α-rubidium azide (I4/mcm, No. 140) | hybrid DFT (HSE06) | magnetic moment per formula unit: 0.00 μB
Sc3As2 (Pnma) | DFT (r2SCAN) | total spin moment: 0.00 μB/formula unit
Au2Gd (Pnma, No. 62) | DFT (r2SCAN) | net magnetic moment: 7.4 μB/formula unit
InPt2U2 (P4/mbm, No. 127) | DFT (r2SCAN) (remark: not the ground state) | net moment per formula unit: 4.88 μB
CsZnBi2 (I4/mmm) | DFT (r2SCAN) | magnetic moment: 0.00 μB per formula unit
PaCrBa2O6 (P4/mbm, No. 127) | DFT (r2SCAN) | magnetic moment per formula unit: 0.00 μB
Al3NiLa4O12 (I4/mmm, No. 139) | r2SCAN+U | magnetic moment per formula unit: 0.00 μB
LaCu5Si3 (Cmcm) | DFT (r2SCAN) | net magnetic moment: 0.00 μB per formula unit
K3Mg3Mn2Zn7SbP8 (Cm) | DFT (r2SCAN) | total magnetic moment: 0.00 μB/formula unit
Ti4Sc2N5 (C2/m, No. 12) | DFT (r2SCAN) | net moment per formula unit: 0.00 μB
Hf3GeO8 (I-42m) | hybrid DFT (HSE06) | magnetic moment: 0.00 μB per formula unit
Ni3Pt4Co2Fe3 (P2/m, No. 10) | EV93 (remark: another spin order may be lower) | net moment per formula unit: 16.13 μB